Calculated properties

Q: What does r²SCAN+rVV10 give for GeS (P21/m, monoclinic)?
A: The maximum phonon frequency is 327 cm⁻¹, the phonon band centre is 183 cm⁻¹, the T_D derived from the average phonon frequency is 351 K, the widest phononic band gap is 0 cm⁻¹, the zero-point energy correction is 34.0 meV atom⁻¹ and the constant-volume specific heat (Cv, 298 K) is 0.441 J/(g K).

Q: What does HSE06 + spin-orbit coupling give for hole carriers in ZnO (P63mc, hexagonal)?
A: The thermopower S with 1e+18 carriers/cm³ at 900 K is 795 uV/K, the thermopower S with 1e+19 carriers/cm³ at 900 K is 597 uV/K, the thermopower S with 1e+20 carriers/cm³ at 900 K is 399 uV/K and the thermopower S with 1e+21 carriers/cm³ at 900 K is 208 uV/K.

Task: estimate the r²SCAN + spin-orbit coupling result for C18H16N2O6 (P-1).
Answer: valence-band spin splitting 0.00 meV, k-linear spin-splitting coefficient of the valence band 0.00 eV Å, SOC-induced conduction-band spin splitting 0.00 meV and conduction-band spin-splitting constant α 0.00 eV Å

Q: What does r2SCAN give for Ag2Au7Ga2 (Immm)?
A: The 4d-projected electron count per Ag site in the occupied bands is 9.9, the occupied Ag 4d band center relative to the Fermi level is -4.59 eV, the 5d-projected electron count per Au site in the occupied bands is 9.7, the occupied Au 5d band center relative to the Fermi level is -4.62 eV, the 4s-projected electron count per Ga site in the occupied bands is 1.4 and the occupied Ga 4s band center relative to the Fermi level is -6.89 eV.

Task: estimate the r²SCAN+rVV10 result for Fd-3m SrPd2(110) on Fm-3m HgPo(110).
Answer: W_sep 2.08 J m⁻² and closest atomic contact across the interface 2.72 angstrom

Task: estimate the r2SCAN result for NbIrGa (P-62m, hexagonal).
Answer: Fermi-level DOS including spin-orbit effects 0.39 per eV per atom

Task: estimate the r²SCAN+rVV10 result for AgIn3Bi2 (Cmcm, orthorhombic).
Answer: volume-normalized absorption cross section of a small nanosphere in water (400–700 nm) 7.6 μm²/μm³ and volume-normalized absorption cross section of a small nanosphere in water (700–1350 nm) 2.3 μm²/μm³

Q: What does r²SCAN+rVV10 give for a-SiCNH (atomic ratio Si:C:N:H = 24:31:28:17, density 2.571 g/cm³) (remark: a learned potential made the glass; this method failed its lab check; its conductivities tend to be low)?
A: The Allen-Feldman thermal conductivity at 300 K is 1.17 W/(m·K) and the thermal diffusivity (300 K) is 0.579 mm²/s.

Task: estimate the PBEsol+U result for Sr6Ru3O14 (P3).
Answer: k²_max (thickness-shear mode) 15.0 %, thin-film piezo coefficient e31f (max.) 1.06 C/m2 and max. energy harvesting FoM 7.6 GPa

Q: What does r²SCAN shifted to the HSE06 gap give for BaNdNpO6 (P-31c)?
A: The ordinary refractive index at 589 nm is 2.08 and the refractive index at 589 nm for light polarized along c is 1.93.

Q: What does r2SCAN give for MnCo2Al4 (R-3m, rhombohedral)?
A: The bulk modulus B is 145 GPa.

Task: estimate the DD-RSH-CAM with spin-orbit coupling result for NaSbO3 (Ima2, orthorhombic).
Answer: calculated E_g 6.12 eV
Experimentally, NaSbO3 (ilmenite, R-3) has a band gap of 3.6 eV.